Calculated properties

Mg₄Mn₃Ga₃ intermetallic (P6₃/mmc) by r²SCAN → net magnetic moment 0.00 μB per atom
KMgNiAtO₆ (P312) by r2SCAN+U → net magnetic moment 0.00 μB per atom
Co₂Ni₉As (cobalt nickel arsenide) (P4/mmm), (001) plane strained biaxially by -0.8% by r²SCAN → net magnetic moment 0.76 μB per atom
Ti₃C₂ MXene (P6₃/mmc) by r²SCAN → net magnetic moment 0.00 μB per atom
Sr₂FeAuS₄ (strontium iron gold sulfide) (Cmc2₁) by r²SCAN → net magnetic moment 0.00 μB per atom
K2Cr2SnO6 (C2/m) by r2SCAN+U → net magnetic moment 0.00 μB per atom
Co2As2O7 (P1) by r2SCAN+U → net magnetic moment 0.00 μB per atom
VMo₂O₈ (vanadium molybdenum oxide) (C2/m), in the TaMo₂O₈ lattice by v2-sregTM → net magnetic moment 0.09 μB per atom
Fe3Ga (Immm), +2% uniaxial strain along [010] by TM → net magnetic moment 1.78 μB per atom
La3MoAs5 (P63/m) by r²SCAN (remark: the magnetic order is undecided) → net magnetic moment 0.19 μB per atom
LaTh₂SbTe₂ (P-3m1) by r2SCAN+rVV10 → net magnetic moment 0.00 μB per atom
Rb₃Cr₂NpSe₆ (rubidium chromium neptunium selenide) (C2/m) by r2SCAN+rVV10 → net magnetic moment 0.83 μB per atom